DFT results

Formula & Symmetry & Method & Result \\
\hline
orthorhombic AgBr₅CaNa₂ & #36 & r2SCAN+rVV10 & electron effective mass along the c axis 0.36 m₀; electron effective mass along a 0.37 m₀; me* along b 0.38 m₀ \\
RbNa2BN2 & I4/mmm & DFT (r2SCAN) & conduction-band effective mass parallel to the ab plane 0.36 m₀; electron effective mass along the c axis 0.56 m₀ \\
monoclinic BiCl₈Na₂Sn & #10 & r2SCAN+rVV10 & electron effective mass at 5° from [101] 2.9 m₀; me* along b 15 m₀; electron effective mass at 8° from [101̄] 27 m₀ \\
C18H12N2NiS2 & P21/c & r2SCAN+rVV10 & me* at 13° from c 3.0 m₀; me* along b 6.0 m₀; mn* at 13° to the bc-plane normal 6.2 m₀ \\
trigonal Br₆InNaPa & #163 & r2SCAN+rVV10 & conduction-band effective mass parallel to the ab plane 18 m₀; electron effective mass along the c axis 30 m₀ \\
orthorhombic Ca₄NPSe & #63 & DFT (r2SCAN) & electron effective mass along the c axis 0.32 m₀; electron effective mass along a 0.32 m₀; me* along b 1.1 m₀ \\
triclinic C₄H₁₁AuBIN₂ & #2 & r2SCAN+rVV10 & electron effective mass at 3° from the a axis 0.45 m₀; electron effective mass at 15° from the normal to the ac plane 4.7 m₀; electron effective mass at 11° from the normal to the ab plane 10 m₀ \\
Ba7B4S13 & C2/c & r2SCAN+rVV10 & me* at 6° from c 1.8 m₀; mn* at 6° to the bc-plane normal 3.4 m₀; me* along b 11 m₀ \\
C13H13AgN2O2S & P-1 & r2SCAN+rVV10 & mn* at 8° to the bc-plane normal 2.0 m₀; electron effective mass at 18° from [011] 11 m₀; electron effective mass at 13° from [011̄] 20 m₀ \\
rhombohedral PaRb₃Te₈U₃ & #166 & r2SCAN+rVV10 & conduction-band effective mass parallel to the ab plane 3.0 m₀; electron effective mass along the c axis 12 m₀ \\
orthorhombic BaI2 & Pnma & r2SCAN+rVV10 & electron effective mass along the c axis 0.53 m₀; electron effective mass along a 0.54 m₀; me* along b 0.67 m₀ \\
Cu2Sc2Ge4O13 & P21/m & DFT (r2SCAN) & me* along b 21 m₀ \\
monoclinic O₈Pt₃Ra₂ & #12 & DFT (r2SCAN) & me* along b 2.5 m₀; me* at 2° from c 4.1 m₀; mn* at 2° to the bc-plane normal 6.7 m₀ \\
KCr2Cl6 & P-31m & r2SCAN+U+rVV10 & conduction-band effective mass parallel to the ab plane 9.5 m₀; electron effective mass along the c axis 16 m₀ \\
rhombohedral InK₄La₃O₈ & #166 & DFT (r2SCAN) & conduction-band effective mass parallel to the ab plane 0.37 m₀; electron effective mass along the c axis 0.57 m₀ \\
monoclinic BiPSb₂Sr₆ & #14 & r2SCAN+rVV10 & electron effective mass at 2° from [101̄] 0.20 m₀; me* along b 0.21 m₀; mn* at 22° to the bc-plane normal 0.23 m₀ \\
orthorhombic KMnPuSe₃ & #63 & r2SCAN+rVV10 & electron effective mass along the c axis 6.6 m₀; electron effective mass along a 7.1 m₀ \\
trigonal F₆H₈N₂Re & #164 & r2SCAN+rVV10 & conduction-band effective mass parallel to the ab plane 22 m₀ \\
rhombohedral BiCsO₈Se₂ & #148 & DFT (r2SCAN) & conduction-band effective mass parallel to the ab plane 0.58 m₀; electron effective mass along the c axis 1.2 m₀ \\
monoclinic Br₄GaKZn & #11 & r2SCAN+rVV10 & electron effective mass at 11° from [101̄] 0.64 m₀; me* along b 0.70 m₀; mn* at 20° to the bc-plane normal 1.3 m₀ \\
orthorhombic BiHfLiS₄ & #74 & DFT (r2SCAN) & electron effective mass along a 0.29 m₀; me* along b 1.2 m₀ \\
monoclinic tin thiohypodiphosphate (Sn₂P₂S₆) & #7 & DFT (r2SCAN) & mn* at 3° to the bc-plane normal 0.34 m₀; me* at 3° from c 1.6 m₀; me* along b 2.8 m₀ \\
hexagonal BaSSeSn & #186 & r2SCAN+rVV10 & conduction-band effective mass parallel to the ab plane 1.2 m₀; electron effective mass along the c axis 5.5 m₀ \\
monoclinic CoGa₂Na₂O₆ & #12 & r2SCAN+U & electron effective mass along a 3.9 m₀; me* along b 26 m₀ \\